First-principles data

Si$_2$GeO$_6$ (No. 5) was studied in rigid-ion Morse (force field), where its volume of the conventional unit cell equals 247.3 Å³ and its number of atoms in the cell equals 18.

NiFe$_2$CrO$_6$ (No. 146) was studied in r2SCAN, where its volume of the conventional unit cell (hexagonal axes, Z = 3) equals 289.8 Å³.

Within r2SCAN+U, FeV(BO3)2 (R-3) is found to have a volume of the conventional unit cell (hexagonal axes) of 270.0 Å³ and a number of formula units Z of 3.

CdTe (No. 194) was studied in LDA, where its volume of the conventional unit cell equals 106.9 Å³ and its number of formula units Z equals 2.

Within r2SCAN+rVV10, Sc$_4$Cr$_5$MoO$_{24}$ (No. 35) is found to have a volume of the conventional unit cell of 911.9 Å³, a number of formula units Z of 2 and a volume per atom of 13.41 Å³.

In4GaP2Sb3 (R3m) was studied in r2SCAN, where its volume of the conventional unit cell (hexagonal axes) equals 900.9 Å³, its number of atoms in the cell equals 30 and its volume per atom equals 30.03 Å³.

Within r2SCAN, Pb$_3$S$_2$F$_2$ (No. 199) is found to have a volume of the conventional unit cell of 748.4 Å³ and a number of atoms in the cell of 28.

Within r2SCAN, CsSc$_3$Pt$_2$Sn (No. 139) is found to have a volume of the conventional unit cell of 735.6 Å³ and a number of formula units Z of 4.